Simulation summary

DFT-r2SCAN run on tetragonal intermetallic La₂YRh₂ in #127 finished: energy above the convex hull = 77 meV atom⁻¹, atomisation energy per atom = 5.22 eV per atom, electronic DOS g(EF) = 0.88 per eV per atom, Sommerfeld constant without mass enhancement = 10.35 mJ/(mol K²), density = 7.56 g/cm³
DFT-r2SCAN run on hexagonal calcium gallium nitride Ca₆GaN₅ in #193 finished: S_vib at 50 K = 16 J/(mol K), S_vib at 100 K = 66 J/(mol K), S_vib at 200 K = 181 J/(mol K), S_vib at 298 K = 274 J/(mol K), S_vib at 600 K = 462 J/(mol K), S_vib at 1000 K = 611 J/(mol K)
DFT-r2SCAN run on orthorhombic intermetallic CaMgNi₂In₄ in #38 finished: energy above the convex hull = 51 meV atom⁻¹, atomisation energy per atom = 3.15 eV per atom, electronic DOS g(EF) = 0.39 per eV per atom, Sommerfeld constant without mass enhancement = 7.44 mJ/(mol K²), density = 6.60 g/cm³
DFT-r2SCAN run on Ni3TiS4 in P-43m finished: energy above the convex hull = 115 meV atom⁻¹, atomisation energy per atom = 4.54 eV per atom, electronic DOS g(EF) = 0.33 per eV per atom, Sommerfeld constant without mass enhancement = 6.24 mJ/(mol K²), density = 3.91 g/cm³
r²SCAN+rVV10 run on RhIn6Sb2 in P-62m finished: energy above the convex hull = 121 meV atom⁻¹, atomisation energy per atom = 3.18 eV per atom, electronic DOS g(EF) = 0.35 per eV per atom, Sommerfeld constant without mass enhancement = 7.38 mJ/(mol K²), density = 7.83 g/cm³, formation energy with SOC = -0.144 eV per atom
r²SCAN+U run on rhombohedral cobalt palladium fluoride CoPdF₆ in #148 finished: constant-volume heat capacity at 50 K = 25.6 J/(mol K), constant-volume heat capacity at 100 K = 73.6 J/(mol K), constant-volume heat capacity at 200 K = 135.2 J/(mol K), constant-volume heat capacity at 298 K = 163.2 J/(mol K), constant-volume heat capacity at 600 K = 188.8 J/(mol K), constant-volume heat capacity at 1000 K = 195.2 J/(mol K)
DFT-PBEsol run on tetragonal ordered Sc₀.₅Al₀.₅N in #129 finished: entropy S at T = 298.15 K = 28.68 J/(mol K)
r²SCAN+rVV10 run on PtSe4 in P21/c finished: constant-volume heat capacity at 50 K = 42.0 J/(mol K), constant-volume heat capacity at 100 K = 84.5 J/(mol K), constant-volume heat capacity at 200 K = 111.5 J/(mol K), constant-volume heat capacity at 298 K = 118.5 J/(mol K), constant-volume heat capacity at 600 K = 123.0 J/(mol K), constant-volume heat capacity at 1000 K = 124.0 J/(mol K)
r²SCAN+rVV10, harmonic, at constant volume run on rhombohedral CdIn₃Sb₃Te in #160, element: Te finished: harmonic phonon specific heat Cph at 298 K using the r2SCAN functional = 193.6 J/(mol K)
PBEsol+DMFT run on hexagonal titanium gallium arsenide Ti₆Ga₂As (101̄0) surface in #189, 6.0 Å slab finished: Sommerfeld constant = 49.203 mJ/(mol K²)
PBEsol+DMFT run on hexagonal intermetallic Sc₃RuAl₃Sn₂ (101̄0) surface in #189, 12.0 Å slab finished: Sommerfeld constant = 9.405 mJ/(mol K²)
PBEsol+DMFT run on orthorhombic intermetallic Y₂Fe₂Ga in #71, lattice parameters set to Y₂Ru₂Ga values finished: Sommerfeld constant = 50.15 mJ/(mol K²)